Calculated properties

Q: What does PBEsol+D4 give for Se (space group No. 152)?
A: The unit cell volume is 68.57 Å³ and the number of atoms in the cell is 3.

Task: estimate the PBE result for Hf2SnSiO8 (space group I-4m2).
Answer: unit cell volume 292.1 Å³ and number of atoms in the cell 24